When monoclinic Y2SiO5(20-1) grown on tetragonal BaAu2O4(112) is calculated with r2SCAN+rVV10, the work of separation is 1.45 J/m², the shortest distance across is 1.99 Å and the interface dipole is -0.29 eV. When NbMoC2 [No. 166] is calculated with r2SCAN meta-GGA, the density is 8.25 g/cm³, the energy above competing phases is 89 meV/atom, the cohesive energy is 7.13 eV/atom and the states at Fermi level is 0.31 per eV per atom. We ran MACE-MPA-0 (machine-learned potential) on Rb3Cr3Se5S [No. 8] and found that its volume is 24.7 Å³/atom. When C8H9FN2O3 [No. 2] is calculated with r2SCAN+D4, the computed smallest direct gap is 3.400 eV. We ran the Bethe-Salpeter equation (on r2SCAN's bands, from G0W0's gap) on (NO2)SbF6 [Cmmm] (gap: G0W0) and found that its computed photon energy of the first bright exciton (counted from G0W0's gap) is 7.58 eV. We ran r2SCAN meta-GGA on CaCoB14 [No. 74] and found that its energy of formation is -0.17 eV/atom. When O vacancy in orthorhombic LaGaO3 [Pnma] (site 8d at 0.23 0.54 0.73) is calculated with HSE06 hybrid DFT (remark: further charges may be stable), the transition level above valence band (+2/+1) is 3.30 eV, the transition level below conduction band (+2/+1) is 2.12 eV, the transition level above valence band (+1/0) is 3.41 eV, the transition level below conduction band (+1/0) is 2.01 eV, the transition level above valence band (0/-2) is 5.18 eV and the transition level below conduction band (0/-2) is 0.24 eV. When MnInAl2 [No. 129] is calculated with r2SCAN meta-GGA (remark: the magnetic order is undecided), the largest atomic moment is 3.22 μB, the magnetisation is 0.00 T, the size of the spin polarisation at Fermi level is 0.00 % and the lead of parallel spins over the best other order is -36 meV per magnetic atom.